First-principles data

r2SCAN+U run on orthorhombic nickel rhodium fluoride (NiRhF7) [Imma] finished: ρ_calc = 3.94 g/cm3, E_hull (compound itself excluded from the hull) = 4 meV/atom, DOS at the Fermi level = 0.05 per eV per atom
DFT (PBEsol) run on tetragonal lanthanum copper silicide (LaCu2Si2) [I4/mmm] finished: ρ_calc = 6.454 g/cm3, ⟨d_NN⟩ = 2.551 Å, unit-cell edge length a = 4.110 Å, cell parameter along the c axis = 9.817 Å, Cu-site bond length averaged over the 4 nearest neighbours = 2.401 Å [measured: a = 4.152, c = 9.932 Å (ThCr2Si2 type, powder, 300 K, X-ray diffraction)]